DFT results

formula & symmetry & case & method & result \\
\hline
Sr$_{2}$ZnSbAs & P2$_{1}$/m, monoclinic & recoil-free γ-ray resonance absorption by antimony-121 & r2SCAN+rVV10 & Sb isomer shift δ (vs. InSb) 1.07 mm/s; quadrupole coupling eQV_zz at the Sb site -3.39 mm/s; V$_{zz}$(Sb) 7.73 ×10²¹ V/m²; asymmetry parameter of the electric field gradient at Sb 0.69 \\
trigonal caesium antimony chloride & P$\bar{3}$m1, trigonal & recoil-free γ-ray resonance absorption by antimony-121 & r2SCAN+rVV10 & Sb isomer shift δ (vs. InSb) -9.48 mm/s; quadrupole coupling eQV_zz at the Sb site 2.38 mm/s; V$_{zz}$(Sb) -5.43 ×10²¹ V/m²; asymmetry parameter of the electric field gradient at Sb 0.00 \\
RbRhIrSb$_{2}$ & I$\bar{4}$m2, tetragonal & recoil-free γ-ray resonance absorption by antimony-121 & r2SCAN+rVV10 & Sb isomer shift δ (vs. InSb) 0.65 mm/s; quadrupole coupling eQV_zz at the Sb site 4.04 mm/s; V$_{zz}$(Sb) -9.23 ×10²¹ V/m²; asymmetry parameter of the electric field gradient at Sb 0.10 \\
Ag2SbAsTe4 & P2/m & 121Sb Mössbauer spectrum & r2SCAN+rVV10 & Sb isomer shift δ (vs. InSb) -5.59 mm/s; quadrupole coupling eQV_zz at the Sb site -0.19 mm/s \\
SrBiSb2 & P4/mmm & 121Sb Mössbauer spectrum & r2SCAN+rVV10 & Sb isomer shift δ (vs. InSb) -2.68 mm/s; quadrupole coupling eQV_zz at the Sb site -12.26 mm/s; V$_{zz}$(Sb) 28.0 ×10²¹ V/m²; asymmetry parameter of the electric field gradient at Sb 0.02 \\
Y$_{5}$RuSb$_{2}$ & Pnma, orthorhombic & recoil-free γ-ray resonance absorption by antimony-121 & r2SCAN+rVV10 & Sb isomer shift δ (vs. InSb) 1.75 mm/s; quadrupole coupling eQV_zz at the Sb site 1.78 mm/s; V$_{zz}$(Sb) 4.07 ×10²¹ V/m²; asymmetry parameter of the electric field gradient at Sb 1 \\
SrAuSbTe3 & P21/m & 121Sb Mössbauer spectrum & r2SCAN+rVV10 & Sb isomer shift δ (vs. InSb) -7.05 mm/s; quadrupole coupling eQV_zz at the Sb site 2.73 mm/s; V$_{zz}$(Sb) -6.24 ×10²¹ V/m²; asymmetry parameter of the electric field gradient at Sb 0.12 \\
Ba$_{3}$Cr$_{2}$SbO$_{9}$ & Ama2, orthorhombic & recoil-free γ-ray resonance absorption by antimony-121 & r2SCAN & Sb isomer shift δ (vs. InSb) 8.61 mm/s; quadrupole coupling eQV_zz at the Sb site 0.57 mm/s; V$_{zz}$(Sb) -1.31 ×10²¹ V/m²; asymmetry parameter of the electric field gradient at Sb 0.80 \\
Ba$_{3}$Sb$_{2}$O$_{7}$ & I4/mmm, tetragonal & recoil-free γ-ray resonance absorption by antimony-121 & r2SCAN & Sb isomer shift δ (vs. InSb) -2.68 mm/s; quadrupole coupling eQV_zz at the Sb site 3.11 mm/s; V$_{zz}$(Sb) -7.10 ×10²¹ V/m²; asymmetry parameter of the electric field gradient at Sb 0.00 \\
Ti$_{4}$FeSb$_{2}$ & I4/mcm, tetragonal & recoil-free γ-ray resonance absorption by antimony-121 & r2SCAN & Sb isomer shift δ (vs. InSb) 1.12 mm/s; quadrupole coupling eQV_zz at the Sb site -2.26 mm/s; V$_{zz}$(Sb) 5.16 ×10²¹ V/m²; asymmetry parameter of the electric field gradient at Sb 0.26 \\
Cu4AuSb & F-43m & 121Sb Mössbauer spectrum & r2SCAN & Sb isomer shift δ (vs. InSb) -1.84 mm/s; quadrupole coupling eQV_zz at the Sb site 0.00 mm/s \\
LaRh$_{2}$SbP & P4/nmm, tetragonal & recoil-free γ-ray resonance absorption by antimony-121 & r2SCAN & Sb isomer shift δ (vs. InSb) 1.94 mm/s; quadrupole coupling eQV_zz at the Sb site 0.28 mm/s; V$_{zz}$(Sb) -0.63 ×10²¹ V/m²; asymmetry parameter of the electric field gradient at Sb 0.00 \\